Simulation summary

Cr3Si-type Nb3Sb / DFT-PBEsol / conventional cell volume (Z = 2) 143.6 Å³
Ba13LaAcSn13O42 in No. 1 / B3LYP / unit cell volume 1040 Å³ / number of atoms in the cell 70
CdHg4Te5 in No. 44 / Stillinger-Weber (force field) / unit-cell volume 675.1 Å³ / number of formula units Z 2
Np3Te4 in I-43d / DFT (LDA) / cell volume (Z = 4) 740.6 Å³ / volume per atom 26.45 Å³
PbGe8C in R3m / HISS / unit-cell volume (hexagonal axes, 30 atoms) 652.4 Å³ / volume per atom 21.75 Å³
ZrIn2Ga in No. 139 / PET-OMAD-S (machine-learned potential) / unit cell volume (Z = 2) 161.1 Å³
B1 indium(III) phosphide / DFT (LDA) / conventional cell volume 160.6 Å³ / number of atoms in the cell 8
Mn4N3 in No. 139 / SevenNet-l3i5 (machine-learned potential) / cell volume V (14 atoms) 133.7 Å³ / volume per atom 9.552 Å³
YSc2Al3N6 in No. 8 / DFT-PBE / volume of the conventional unit cell (24 atoms) 267.0 Å³
Zr2WCr2Mo in No. 12 / MACE-MPA-0 (machine-learned potential) / unit cell volume 202.2 Å³ / number of formula units Z 2
Fe4CoPd2Cu in No. 123 / DFT-PBEsol / unit cell volume (8 atoms) 97.31 Å³
B4N3As in No. 187 / DFT (LDA) / volume of the conventional unit cell (Z = 1) 87.60 Å³
C8H4Cu3N7 in No. 15 / r²SCAN+rVV10 / unit-cell volume 952.2 Å³ / number of atoms in the cell 88
Ta4Co6Rh5Ir in No. 119 / DFT (r2SCAN) / conventional cell volume (32 atoms) 429.8 Å³
potassium aluminum tetrafluoride in No. 127 / PET-MAD-S 1.6 (machine-learned potential) / unit cell volume 155.7 Å³ / number of formula units Z 2
AlGaPN in No. 119 / DFT-PBEsol / unit cell volume 206.2 Å³ / number of atoms in the cell 16
Cu2Pt in No. 63 / PET-OMat-S (machine-learned potential) / unit cell volume (Z = 4) 158.7 Å³
cubic SrF2 in Fm-3m / CHGNet 0.3.0 (machine-learned potential) / volume of the conventional unit cell 201.2 Å³ / number of atoms in the cell 12
Rb2Tl3InBr6 in C2/m / r²SCAN+rVV10 / unit cell volume 892.3 Å³ / number of formula units Z 2 / volume per atom 37.18 Å³
zinc diselenite in No. 60 / DFT (r2SCAN) / unit cell volume 429.8 Å³ / number of formula units Z 4
MgZn3Ge2Si2N8 in No. 1 / DFT-PBE / unit cell volume (16 atoms) 179.4 Å³
AuAg2 in No. 71 / DFT (r2SCAN) / unit cell volume 104.0 Å³ / number of formula units Z 2
LiScSeTe in R3m / DFT-PBEsol / cell volume V (hexagonal axes) 267.6 Å³ / number of atoms in the cell 12
alpha-trisilicon tetranitride in No. 159 / DFT (r2SCAN) / volume of the unit cell (Z = 4) 292.5 Å³